DFT results

According to HSE06 + SOC, p-type conduction in ordered Mg₀.₅Hg₀.₅S (space group Cm) has a Seebeck coefficient (1e+18 cm⁻³ doping, 600 K) of 652 uV/K, a Seebeck coefficient (1e+19 cm⁻³ doping, 600 K) of 455 uV/K, a Seebeck coefficient (1e+20 cm⁻³ doping, 600 K) of 265 uV/K and a Seebeck coefficient (1e+21 cm⁻³ doping, 600 K) of 119 uV/K. According to r²SCAN+U+rVV10, tolbachite (CuCl2) (space group C2/m) has a main component V_zz of the EFG tensor at Cu of -13.2 ×10²¹ V/m², a Cu quadrupolar asymmetry parameter η_Q of 0.03, a magnitude of the Cu quadrupole coupling constant of 70.3 MHz, a highest ν_NQR(Cu) of 35.2 MHz, a main component V_zz of the EFG tensor at Cl of -10.9 ×10²¹ V/m² and a Cl quadrupolar asymmetry parameter η_Q of 0.33. At the r²SCAN+rVV10 level, the (001) facet of C₆H₆O₄ (space group P2₁/m) (outermost layer H, subsurface H, C and 2 H) shows an average surface stress (f_xx + f_yy)/2 (positive in tension) of 0.0 N/m. At the r²SCAN+rVV10 level, CsSnBr3 (space group P4/mbm) shows a mean atomic volume of 38.0 A^3/atom. According to DFT (r2SCAN), TaCo₃Ga₂ (space group P3̄m1) has an average QTAIM atomic volume of Ta of 13.1 Å^3, an average QTAIM atomic volume of Co of 12.6 Å^3 and an average QTAIM atomic volume of Ga of 12.2 Å^3. According to r²SCAN and r²SCAN+rVV10, orthorhombic gallium(III) selenide has a highest polar LO phonon frequency of 306 cm^-1. According to DFT (r2SCAN), Ni2Ta9S6 (space group P-62m) has a shear elastic modulus of 66.3 GPa, a modulus of elasticity of 172 GPa, a Poisson ratio of 0.30, a ρ of 10.7 g cm⁻³, an incompressibility K of 140 GPa and a universal anisotropy index (5G_V/G_R + K_V/K_R − 6) of 0.14. According to r²SCAN+rVV10 with HSE06 band edges, a Ta₂C (011̄1) contact to Ba₃P₄ (110) (remark: this method failed a lab check: a barrier's change between two metals on one substrate) has an electron injection barrier of 0.34 eV and a hole injection barrier of 0.73 eV. At the r²SCAN+rVV10 level, RbLiCl2 (space group Cmcm) shows a Rb-projected mean phonon frequency of 75 cm^-1, a Li-projected mean phonon frequency of 333 cm^-1 and a Cl-projected mean phonon frequency of 132 cm^-1. According to DFT (r2SCAN), Ga₂NAs (space group P4̄m2) (remark: without LO-TO splitting) has a highest-frequency Γ mode without LO–TO splitting of 519 cm^-1. At the DFT (r2SCAN) level, SrO2 (space group Immm) shows a static dielectric constant κ of 8.7. According to DFT (r2SCAN), BeSiO3 (space group C222) has a total magnetic moment per atom of 0.00 μ_B/atom. At the DFT (r2SCAN) level, Li4HfGeO6 (space group C2) shows a VB1–VB2 splitting of 0.01 eV. According to DFT-PBEsol, Co₂ZnB (space group P2₁/m) has a mean atomic volume of 9.7 A^3/atom. At the DFT (r2SCAN) level, β′-MoO3 (space group P21/c) (at 600 K) shows a frequency at which the normalised accumulated lattice thermal conductivity reaches 50% of 95 cm^-1 and a frequency at which the normalised accumulated lattice thermal conductivity reaches 90% of 674 cm^-1. At the DFT (r2SCAN) level, Yb₂(CN₂)₃ (space group R3̄c) shows a conduction-band density-of-states effective mass of 16 m0, a conduction-band effective DOS at 300 K of 1.6e+21 cm⁻³, an energy offset of the next same-spin conduction band of 0.00 eV, a separation between the spin-up and spin-down conduction band minima of 4.12 eV, a hole effective mass m_h* of 2.1 m0 and a DOS effective mass m*_DOS (holes) of 1.2 m0. According to r²SCAN+rVV10, SiC₂N₄ (110) deposited on Ca₄P₂O (001), coincidence cell 2 has a shortest interfacial contact distance of 1.88 angstrom. According to DFT (r2SCAN), CuHPO₄ (copper hydrogen phosphate) (space group R3̄) has a NN H–O separation of 0.99 angstrom, a NN P–O separation of 1.52 angstrom and a NN Cu–O separation of 1.92 angstrom. According to PBEsol+DMFT, MgTiAu₂ (space group P6₃/mmc) has a largest persistent d-electron local moment in the paramagnet of 0.403 μ_B, a largest instantaneous d-electron local moment of 1.768 μ_B and a quasiparticle mass renormalization of 1.368. According to hybrid DFT (HSE06), LaCeAl₂O₆ (space group R32) has a largest absolute integrated magnetization in any Ce atomic sphere of 0.95 μ_B. At the DFT (r2SCAN) level, La₃Ni₉Si₂ (space group Immm) shows a reflectance at a wavelength of 450 nm of 51 %, a reflectance at a wavelength of 550 nm of 58 %, a reflectance at a wavelength of 633 nm of 59 % and a reflectance at a wavelength of 650 nm of 59 %. At the DFT (r2SCAN) level, Mn₄Co₈Ga₃Ge (space group R3̄m) shows a n(Mn 3d) per atom summed over filled states of 5.7, a manganese 3d band centre (filled states only, Fermi level at zero) of -2.20 eV, a n(Co 3d) per atom summed over filled states of 8.0, a cobalt 3d band centre (filled states only, Fermi level at zero) of -1.69 eV, a n(Ga 4s) per atom summed over filled states of 1.2 and a gallium 4s band centre (filled states only, Fermi level at zero) of -7.52 eV. At the DFT (r2SCAN) level, Zr₃O₃N₂ (space group Cm) shows a formation energy relative to the convex hull of 37 meV/atom, a cohesive energy E_c of 7.27 eV atom⁻¹ and a ρ of 5.06 g cm⁻³. At the DFT (r2SCAN) level, Ba₂Be₂O(BO₃)₂ (space group P6̄c2) shows a formation energy relative to the convex hull of 0.0 meV/atom, a cohesive energy E_c of 6.37 eV atom⁻¹ and a ρ of 4.39 g cm⁻³.